When Ta2Mo (#139) is calculated with RPBE (remark: −2.23 eV on another face), the E_ad of O using RPBE is -1.95 eV.